Simulation summary

crystal  symmetry  method  ω_max(Γ) of the simulation cell [cm⁻¹]
Nb2CrMn3  P4/mmm  MACE-MPA-0 (machine-learned potential)  278.9
Sc3IrPt2  No. 12  PBEsol  309.6